With r2SCAN, we obtain for L12 Ni₃Ge (space group #221) a plasma frequency of 1.9 eV, a square root of the mean-square Fermi velocity of 0.16 ×10⁶ m/s, a density of states at the Fermi level for both spins of 0.63 per eV per atom, an Eliashberg coupling constant λ of 0.12, a transport EPC parameter of 0.15 and a λ_tr-weighted median phonon energy of 20 meV.
Calculations on tetragonal RhLaBN (space group #129) with r2SCAN yield a plasma frequency of 3.9 eV, a square root of the mean-square Fermi velocity of 0.64 ×10⁶ m/s, an Allen–Dynes logarithmically averaged phonon energy of 26 meV, a root-mean-square phonon energy ħω_2 weighted by electron–phonon coupling of 44 meV, a λ⟨(ħω)²⟩ of 560 meV² and a phonon energy at which the cumulative electron-phonon coupling λ(ω) reaches half its total of 24 meV.
Calculations on C15 Mg₂La with r2SCAN yield a plasma frequency of 3.4 eV, a square root of the mean-square Fermi velocity of 0.42 ×10⁶ m/s, an Allen–Dynes logarithmically averaged phonon energy of 8.6 meV, a root-mean-square phonon energy ħω_2 weighted by electron–phonon coupling of 12 meV, a λ⟨(ħω)²⟩ of 80 meV² and a phonon energy at which the cumulative electron-phonon coupling λ(ω) reaches half its total of 7.3 meV.
With r2SCAN, we obtain for rhombohedral Al₉Sr₅ (space group #166) a plasma frequency of 3.2 eV, a square root of the mean-square Fermi velocity of 0.50 ×10⁶ m/s, an Allen–Dynes logarithmically averaged phonon energy of 20 meV, a root-mean-square phonon energy ħω_2 weighted by electron–phonon coupling of 23 meV, a λ⟨(ħω)²⟩ of 180 meV² and a phonon energy at which the cumulative electron-phonon coupling λ(ω) reaches half its total of 22 meV.